Computed values

B1 C3 U3 (space group Cmcm, orthorhombic) was studied in r²SCAN, where its total spin moment per formula unit equals 0.00 μB.
Within PBEsol, B8 Co1 Fe6 Ni1 (space group Pm, monoclinic) (remark: another spin order may be lower) is found to have a total spin moment per formula unit of 5.64 μB.
Within r2SCAN+U, K1 Ni1 O8 Se2 (space group P1̄, triclinic) is found to have a total spin moment per formula unit of 0.00 μB.
Within r2SCAN+rVV10, Cl1 F1 Sr1 (space group R3̄m, rhombohedral) is found to have a total spin moment per formula unit of 0.00 μB.
Ni3Pd5 (space group Cmmm) was studied in r²SCAN, where its total spin moment per formula unit equals 4.41 μB.
Within BEEF-vdW, Fe3 Mn1 Ni5 Pd1 (space group Pmm2, orthorhombic) (remark: another spin order may be lower) is found to have a total spin moment per formula unit of 15.32 μB.
Within HLE17, Sr2CoZnO2Se2 (space group P3m1) (remark: not the ground state) is found to have a total spin moment per formula unit of 2.99 μB.
Within r2SCAN+rVV10, Br2 Rb1 (space group I4/mmm, tetragonal) is found to have a total spin moment per formula unit of 0.00 μB.
Within PBEsol, Co4 Ir1 (space group I4/m, tetragonal) (remark: doubtful) is found to have a total spin moment per formula unit of 5.05 μB.
Within r²SCAN, Cr1 V5 (space group Cmmm, orthorhombic) is found to have a total spin moment per formula unit of 1.22 μB.
Within r2SCAN+U, Ag3 Na1 Ni1 O6 Pb1 (space group P312, trigonal) is found to have a total spin moment per formula unit of 0.00 μB.
Within rVV10, Pt2NiCo3 (space group C2/m) (remark: another spin order may be lower) is found to have a total spin moment per formula unit of 6.51 μB.
Within r²SCAN, Cu2 Ge2 Tm1 (space group I4/mmm, tetragonal) (remark: 4f moments left out) is found to have a total spin moment per formula unit of 0.00 μB.
Within r²SCAN, C9 Lu5 Mn6 (space group I4̄3m, cubic) is found to have a total spin moment per formula unit of 0.00 μB.
Within LDA, L21 ZrCo₂Al is found to have a total spin moment per formula unit of 0.00 μB.
Ag2 Ca2 Sn2 Te5 (space group P3m1, trigonal) was studied in r²SCAN, where its total spin moment per formula unit equals 0.00 μB.